Calculated properties

Task: estimate the PBEsol+DMFT result for Ca2Co2SiN [Immm].
Answer: Sommerfeld coefficient 11.346 mJ/(mol K²)

Q: What does PBEsol+DMFT give for NiInSn [R3m]?
A: The Sommerfeld coefficient is 5.094 mJ/(mol K²).

Task: estimate the PBEsol+DMFT result for TiVMo2N4 [P3m1] (with the lattice vectors of ZrVMo2N4).
Answer: Sommerfeld coefficient 19.016 mJ/(mol K²)

Task: estimate the PBEsol+DMFT result for ScRuRhGa [F-43m].
Answer: Sommerfeld coefficient 6.628 mJ/(mol K²)

Task: estimate the PBEsol+DMFT result for CrV2ZnN [P4/mmm] (with the lattice vectors of CrFe2ZnN).
Answer: Sommerfeld coefficient 23.155 mJ/(mol K²)

Task: estimate the PBEsol+DMFT result for BaPdNiGa [R3m].
Answer: Sommerfeld coefficient 6.040 mJ/(mol K²)

Task: estimate the PBEsol+DMFT result for Mg3Rh4Ga [P4/mmm].
Answer: Sommerfeld coefficient 7.904 mJ/(mol K²)

Q: What does PBEsol+DMFT give for W2Co3PtNi2 [Pmm2] (with the lattice vectors of Fe2Co3PtNi2)?
A: The Sommerfeld coefficient is 19.552 mJ/(mol K²).